{"formula": "cubic platinum silicide", "sg": "Pm3̄m", "xc": "PET-OMAD-S (machine-learned potential)", "volume of the unit cell [Å³]": 28.44, "number of formula units Z": 1, "volume per atom [Å³]": 14.22}
{"formula": "trigonal Cu1 S1 Sb1 Te1", "sg": "P3m1", "xc": "HSE06", "volume of the unit cell [Å³]": 98.80, "number of atoms in the cell": 4}
{"formula": "tetragonal Ge3 Ni2 Sc1", "sg": "I4/mmm", "xc": "r2SCAN", "volume of the unit cell (24 atoms) [Å³]": 371.3}
{"formula": "orthorhombic Ca1 In2 Se4", "sg": "Aem2", "xc": "PBEsol", "volume of the unit cell [Å³]": 781.1, "number of atoms in the cell": 28}
{"formula": "monoclinic N3 Sr2 V1", "sg": "C2/c", "xc": "r2SCAN", "volume of the unit cell (48 atoms) [Å³]": 770.4}
{"formula": "Si2SeS3", "sg": "P21", "xc": "MACE-MPA-0+D3(BJ) (machine-learned potential)", "volume of the unit cell [Å³]": 291.1, "number of formula units Z": 2, "volume per atom [Å³]": 24.25}
{"formula": "tetragonal Ru3 V2 Y1", "sg": "P4/mmm", "xc": "r2SCAN", "volume of the unit cell (6 atoms) [Å³]": 92.93}
{"formula": "cubic Ag1 Ca2 Ga1", "sg": "Fm3̄m", "xc": "r2SCAN", "volume of the unit cell (16 atoms) [Å³]": 394.6}
{"formula": "eta-AuSn4", "sg": "Ccce", "xc": "PBEsol", "volume of the unit cell (20 atoms) [Å³]": 498.1, "volume per atom [Å³]": 24.90}
{"formula": "tetragonal In1 Rh2 Ta2", "sg": "I4/mmm", "xc": "BEEF-vdW", "volume of the unit cell [Å³]": 174.2, "number of atoms in the cell": 10}
{"formula": "monoclinic Cu1 Mg1 Mo2 N3", "sg": "Pm", "xc": "r2SCAN", "volume of the unit cell (Z = 10) [Å³]": 714.7}
{"formula": "rhombohedral Bi1 Cs1 In1 Li1", "sg": "R3m", "xc": "HSE06", "volume of the unit cell (hexagonal axes) [Å³]": 453.4, "number of atoms in the cell": 12}
{"formula": "ZrNb2C3", "sg": "P63/mmc", "xc": "r2SCAN", "volume of the unit cell [Å³]": 144.1, "number of formula units Z": 2}
{"formula": "hexagonal Ru3 Si2 Y1", "sg": "P6/mmm", "xc": "r2SCAN", "volume of the unit cell (6 atoms) [Å³]": 95.94}
{"formula": "rhombohedral Cu1 Ge2 O6 Zn1", "sg": "R3", "xc": "MACE-MPA-0 (machine-learned potential)", "volume of the unit cell (hexagonal axes) [Å³]": 298.9, "number of formula units Z": 3}
{"formula": "tetragonal Ag1 Lu1 O1 S1", "sg": "I4̄m2", "xc": "RPBE", "volume of the unit cell (16 atoms) [Å³]": 299.0, "volume per atom [Å³]": 18.69}